crystal  symmetry  case  method  result
marrite (PbAgAsS3)  -  V_As center  r2SCAN with HSE06 band edges  free-to-bound emission linewidth at room temperature (electron capture in charge state 0) 0.33 eV
vanadium tungsten carbide (V2W2C3)  Imm2  -  PBEsol  lowest ω_opt(Γ) (< 0 if imaginary) 83.11 cm-1
In2CrF6  P-1  at 300 K  r2SCAN+U  median phonon MFP for thermal transport 7.0 nm; median speed of heat-carrying phonons 2.0 km/s; median relaxation time of heat-carrying phonons 3.4 ps
Cr3FeRh12 intermetallic  P4/mmm  -  r2SCAN  magnetization 0.083 T; P(EF) 25 %
magnesium cadmium zinc sulfide (MgCd4Zn3S8)  Pm  In_Cd center (site 3 of 4), 1 in 8  r2SCAN  lattice constant a 5.628 angstrom; b 3.980 angstrom; cell parameter along the c axis 16.36 angstrom; average of the 4 shortest interatomic distances from the doping site 2.597 angstrom; volumetric strain based on volume per atom 0.846 %
LiBa2AgO4  P4/mmm  -  r2SCAN  formation energy relative to the convex hull 30 meV/atom; cohesion energy 4.39 eV/atom; mass per unit volume 5.89 g/cm³
Ti4RhIr  C2/m  -  r2SCAN  single-crystal elastic constant C44 94.5 GPa; single-crystal elastic constant C55 104 GPa; single-crystal elastic constant C66 113 GPa; single-crystal elastic constant C15 -24.9 GPa; single-crystal elastic constant C25 3.5 GPa; single-crystal elastic constant C35 6.5 GPa
Sc2Mn5 intermetallic  P1  -  r2SCAN  E_f -0.10 eV/atom